First-principles data

We ran r²SCAN with HSE06 band edges on Mg on Si's site in high-pressure clinoenstatite (MgSiO3) in C2/c (in the growth that favours it most) and found that its formation energy (EF = Eg/2) is 2.22 eV.
We ran r²SCAN with HSE06 band edges on the Ba self-interstitial (Baᵢ) in BaAl₄S₇ in No. 31 (at the chemical potential limit most favorable to the defect) (remark: further charges may be stable) and found that its formation energy (EF = Eg/2) is 3.57 eV.